Computed values

At the PET-MAD-S 1.6 (machine-learned potential) level, LuMoN₃ (No. 40) shows a lowest optical phonon at the zone centre (negative if imaginary) of 76.61 cm⁻¹, a mean lattice thermal conductivity at 300 K of 7.116 W/(m K) and a mean lattice thermal conductivity at 300 K with a single isotope of each element of 7.176 W/(m K). At the GGA-PBEsol level, CdMn2TiO6 (R3) (on the lattice of CdMn2SnO6) shows a lowest optical phonon at the zone centre (negative if imaginary) of 104.4 cm⁻¹. At the PET-OMAD-S (machine-learned potential) level, BeCu2GeTe4 (I-42m) (on the lattice of BeCu2SiTe4) shows a lowest optical phonon at the zone centre (negative if imaginary) of 61.66 cm⁻¹. At the PET-OMat-S (machine-learned potential) level, Ti₃AuN (No. 194) shows a lowest optical phonon at the zone centre (negative if imaginary) of 29.82 cm⁻¹. According to r2SCAN+D3(BJ), ZrSe₅ (No. 63) (-2.4% uniaxial strain along [001]) (remark: doubtful) has a lowest optical phonon at the zone centre (negative if imaginary) of -76.24 cm⁻¹. At the GGA-PBEsol level, Zr₆Ga₂P (No. 189) shows a lowest optical phonon at the zone centre (negative if imaginary) of 108.1 cm⁻¹, a resistivity from phonons at 300 K (in the basal plane) of 123.1 μΩ cm, a resistivity from phonons at 300 K (along c) of 36.81 μΩ cm, an electron-phonon coupling constant λ of 0.522 and an electrons' mean free path at 300 K of 2.650 nm. According to B3LYP, wolframite-type GaTaO4 (P2/c) (-2.4% biaxial strain in the (001) plane) has a lowest optical phonon at the zone centre (negative if imaginary) of 117.5 cm⁻¹. At the PET-OMat-S (machine-learned potential) level, In₃BN₃P (No. 156) shows a lowest optical phonon at the zone centre (negative if imaginary) of 59.78 cm⁻¹. At the GGA-PBEsol level, Mg₂Ga₃AlO₈ (No. 160) shows a lowest optical phonon at the zone centre (negative if imaginary) of 120.7 cm⁻¹, a mean electronic relative permittivity of 3.678, a mean lattice thermal conductivity at 300 K of 15.42 W/(m K), a lattice thermal conductivity across the c axis at 300 K of 15.43 W/(m K), a lattice thermal conductivity along the c axis at 300 K of 15.40 W/(m K) and a mean lattice thermal conductivity at 300 K with a single isotope of each element of 15.54 W/(m K). According to PET-OMat-S (machine-learned potential), Ba₂MnZn₂As₂O₂ (No. 139) (+0.5% biaxial strain in the (001) plane) has a lowest optical phonon at the zone centre (negative if imaginary) of 49.53 cm⁻¹. According to r2SCAN+D3(BJ), HgGaCl₄ (No. 2) has a lowest optical phonon at the zone centre (negative if imaginary) of 27.90 cm⁻¹. According to GGA-PBEsol, Sr2Cr3As2O2 (I-4m2) (at 12 GPa) has a lowest optical phonon at the zone centre (negative if imaginary) of 78.44 cm⁻¹. At the HSE level, Cs4SiGeS6 (Cm) (at 2 GPa) shows a lowest optical phonon at the zone centre (negative if imaginary) of 27.33 cm⁻¹. According to GGA-PBEsol, Zn₃InSnSe₂ (No. 166) has a lowest optical phonon at the zone centre (negative if imaginary) of -48.18 cm⁻¹. At the PET-OMAD-S (machine-learned potential) level, Zr₃PdPt₂Zn₃In₃ (No. 44) (at 5 GPa) shows a lowest optical phonon at the zone centre (negative if imaginary) of 17.49 cm⁻¹. At the r²SCAN level, MgAg₂GeS₄ (No. 82) shows a lowest optical phonon at the zone centre (negative if imaginary) of 30.75 cm⁻¹, a mean lattice thermal conductivity at 300 K of 0.764 W/(m K), a lattice thermal conductivity across the c axis at 300 K of 0.789 W/(m K), a lattice thermal conductivity along the c axis at 300 K of 0.714 W/(m K) and a mean lattice thermal conductivity at 300 K with a single isotope of each element of 0.767 W/(m K). At the GGA-PBEsol level, Na₂LiSbSe₄ (No. 82) (remark: doubtful: it relaxed to a cell whose proportions differ from the given one's by over 8%) shows a lowest optical phonon at the zone centre (negative if imaginary) of 31.59 cm⁻¹, a mean electronic relative permittivity of 6.073 and a long-wavelength refractive index (mean over directions) of 2.464. According to HSE, Ba₂TlVO₆ (No. 87) (remark: doubtful) has a lowest optical phonon at the zone centre (negative if imaginary) of 50.29 cm⁻¹. At the PET-MAD-S 1.6 (machine-learned potential) level, Mo₂PtRh (No. 123) shows a lowest optical phonon at the zone centre (negative if imaginary) of 120.0 cm⁻¹. According to DFT-LDA, hydrogen (No. 139) has a lowest optical phonon at the zone centre (negative if imaginary) of 221.1 cm⁻¹. At the DFT-LDA level, GeSi₃ (No. 122) shows a lowest optical phonon at the zone centre (negative if imaginary) of 113.9 cm⁻¹. According to r²SCAN, NaGaAs (No. 12) (-3% biaxial strain in the (001) plane) has a lowest optical phonon at the zone centre (negative if imaginary) of 80.43 cm⁻¹. According to HSE, beta-tungsten (-2.4% biaxial strain in the (110) plane) has a lowest optical phonon at the zone centre (negative if imaginary) of 102.3 cm⁻¹. According to GFN1-xTB (tight binding), SnGe₂Si₅ (No. 25) has a lowest optical phonon at the zone centre (negative if imaginary) of 45.86 cm⁻¹.